K3P2Pd2Rb [#6] by HSE06 => sizes of the largest moments within atomic spheres (P) 0.17 μB, sizes of the largest moments within atomic spheres (Pd) 0.15 μB
Ce2CS [R-3m] by HSE06 => sizes of the largest moments within atomic spheres (Ce) 0.94 μB
F6InPt [#2] by HSE06 => sizes of the largest moments within atomic spheres (Pt) 0.57 μB
Cu3TiF8 [C222] by HSE06 => sizes of the largest moments within atomic spheres (Cu) 0.49 μB
CoV3S8 [P63mc] by HSE06 => sizes of the largest moments within atomic spheres (V) 1.01 μB, sizes of the largest moments within atomic spheres (Co) 0.20 μB, sizes of the largest moments within atomic spheres (S) 0.17 μB
Ce3N8Pm4Y [#166] by HSE06 (remark: 4f moments left out) => sizes of the largest moments within atomic spheres (Ce) 0.80 μB
AgCl8Fe2 [#12] by HSE06 => sizes of the largest moments within atomic spheres (Fe) 3.87 μB, sizes of the largest moments within atomic spheres (Ag) 0.38 μB, sizes of the largest moments within atomic spheres (Cl) 0.18 μB
Ag2F8InPb [#2] by HSE06 => sizes of the largest moments within atomic spheres (Ag) 0.34 μB
lithium vanadium oxyfluoride [#12] by HSE06 => sizes of the largest moments within atomic spheres (V) 1.49 μB
Ni(NO3)2·4H2O [#2] by HSE06 => sizes of the largest moments within atomic spheres (Ni) 1.75 μB
AuGa4S7 [#31] by HSE06 => sizes of the largest moments within atomic spheres (Au) 0.20 μB, sizes of the largest moments within atomic spheres (S) 0.14 μB
Cl2FTlV [#123] by HSE06 => sizes of the largest moments within atomic spheres (V) 2.22 μB